Computed values

* cadmium sulfide (P6<sub>3</sub>mc): r²SCAN and r²SCAN+rVV10 (remark: signs depend on the cell's orientation) ionic part of the EO coefficient r<sub>33</sub> -1.33 pm/V, ionic part of the EO coefficient r<sub>13</sub> 0.66 pm/V, ionic part of the EO coefficient r<sub>51</sub> 0.64 pm/V
* Al2O3 (Pna21): r2SCAN (remark: signs depend on the cell's orientation) ionic part of the EO coefficient r<sub>33</sub> 0.25 pm/V, ionic part of the EO coefficient r<sub>23</sub> 0.24 pm/V, ionic part of the EO coefficient r<sub>13</sub> -0.07 pm/V, ionic part of the EO coefficient r<sub>51</sub> 0.06 pm/V, ionic part of the EO coefficient r<sub>42</sub> 0.05 pm/V
* Ca<sub>4</sub>Mg<sub>3</sub>H<sub>14</sub> (P-62m): r2SCAN (remark: signs depend on the cell's orientation) ionic part of the EO coefficient r<sub>11</sub> 0.42 pm/V
* Li<sub>4</sub>TaNb<sub>3</sub>O<sub>12</sub> (R3): r2SCAN (remark: signs depend on the cell's orientation) ionic part of the EO coefficient r<sub>33</sub> 22.9 pm/V, ionic part of the EO coefficient r<sub>51</sub> 15.1 pm/V, ionic part of the EO coefficient r<sub>13</sub> 8.13 pm/V, ionic part of the EO coefficient r<sub>22</sub> -4.71 pm/V, ionic part of the EO coefficient r<sub>11</sub> 0.21 pm/V, ionic part of the EO coefficient r<sub>41</sub> 0.00 pm/V
* Zn<sub>3</sub>InAlSe<sub>6</sub> (R3): r²SCAN and r²SCAN+rVV10 (remark: signs depend on the cell's orientation) ionic part of the EO coefficient r<sub>33</sub> -0.52 pm/V, ionic part of the EO coefficient r<sub>13</sub> 0.36 pm/V, ionic part of the EO coefficient r<sub>51</sub> 0.29 pm/V, ionic part of the EO coefficient r<sub>22</sub> -0.22 pm/V, ionic part of the EO coefficient r<sub>41</sub> 0.18 pm/V, ionic part of the EO coefficient r<sub>11</sub> 0.13 pm/V
* Ba<sub>2</sub>MgGe<sub>2</sub>O<sub>7</sub> (P-42<sub>1</sub>m): r2SCAN (remark: signs depend on the cell's orientation) ionic part of the EO coefficient r<sub>41</sub> 0.37 pm/V, ionic part of the EO coefficient r<sub>63</sub> 0.01 pm/V
* indium metaphosphate (Cc): r2SCAN (remark: signs depend on the cell's orientation) ionic part of the EO coefficient r<sub>23</sub> 0.44 pm/V, ionic part of the EO coefficient r<sub>42</sub> 0.01 pm/V, ionic part of the EO coefficient r<sub>21</sub> 0.32 pm/V, ionic part of the EO coefficient r<sub>33</sub> 0.15 pm/V, ionic part of the EO coefficient r<sub>11</sub> 0.15 pm/V, ionic part of the EO coefficient r<sub>51</sub> -0.11 pm/V
* Cd<sub>2</sub>Si<sub>2</sub>AsP<sub>3</sub> (C2): r2SCAN (remark: signs depend on the cell's orientation) ionic part of the EO coefficient r<sub>32</sub> -0.02 pm/V, ionic part of the EO coefficient r<sub>43</sub> 0.01 pm/V, ionic part of the EO coefficient r<sub>12</sub> 0.04 pm/V, ionic part of the EO coefficient r<sub>61</sub> 0.05 pm/V, ionic part of the EO coefficient r<sub>41</sub> -0.13 pm/V, ionic part of the EO coefficient r<sub>52</sub> -0.06 pm/V
* silver metaborate (I-42d): r2SCAN (remark: signs depend on the cell's orientation) ionic part of the EO coefficient r<sub>63</sub> 1.11 pm/V, ionic part of the EO coefficient r<sub>41</sub> 0.48 pm/V